DFT results

| Formula | Space group | Theory | Result |
|---|---|---|---|
| GeSb3S6 | R3 | r2SCAN+rVV10 | unit-cell volume (hexagonal axes, Z = 3) 807.0 Å³; volume per atom 26.90 Å³ |
| CaAl4 | I4/mmm | DFT-PBEsol | volume of the conventional unit cell (Z = 2) 207.0 Å³; volume per atom 20.70 Å³ |
| Mn3FeHg2Al2 | Fmmm | optPBE-vdW | unit cell volume (32 atoms) 490.7 Å³ |
| LiFeCl4 | Fdd2 | r2SCAN+U | unit cell volume (Z = 8) 986.9 Å³ |
| Sr3Hf2NbO9 | P4/mmm | DFT-PBE | cell volume (15 atoms) 208.9 Å³ |
| BiP5 | P21/m | DFT-r2SCAN | conventional cell volume (Z = 2) 266.0 Å³; volume per atom 22.17 Å³ |
| SnSi3C2Ge2 | Pm | optB88-vdW | conventional cell volume 130.2 Å³; number of formula units Z 1 |
| C2F4 | P21/c | rev-vdW-DF2 | unit cell volume 155.2 Å³; number of atoms in the cell 12 |
| Nb4WSe10 | Cmcm | r2SCAN+rVV10 | unit cell volume 1309 Å³; number of formula units Z 4 |
| Pb2ZrTiO6 | Pmm2 | SevenNet-0 (machine-learned potential) | volume of the unit cell (10 atoms) 145.0 Å³ |
| IrGa | P63/mmc | r2SCAN+rVV10 | volume of the unit cell (4 atoms) 62.99 Å³; volume per atom 15.75 Å³ |
| Y2Rh4AlGa3 | Amm2 | HSEsol | volume of the unit cell 344.3 Å³; number of formula units Z 2 |
| CuSc4AlTe8 | P-42m | DFT-HSE06 | unit cell volume 499.6 Å³; number of formula units Z 1 |
| CaRuB | P4/nmm | DFT-r2SCAN | unit cell volume 128.6 Å³; number of atoms in the cell 6 |
| Re4Si7 | Cm | vdW-DF2 | unit cell volume 654.7 Å³; number of atoms in the cell 44 |
| NdNiAl | Pnma | DFT-r2SCAN | unit cell volume 230.0 Å³; number of formula units Z 4; volume per atom 19.17 Å³ |